Simulation summary

formula  symmetry  theory  highest phonon frequency [cm-1]  highest longitudinal phonon frequency at gamma [cm-1]  mean phonon frequency [cm-1]  Debye temperature of the mean phonon frequency [K]  widest phonon gap [cm-1]  zero point energy [meV/atom]
RbMnF₄  P2₁/c  r2SCAN+U  701  695  248  476  48  46.2